{"formula": "Fr2Mg3H8", "sg": "C2/m", "xc": "r2SCAN", "unit cell volume (26 atoms) [Å³]": 452.1}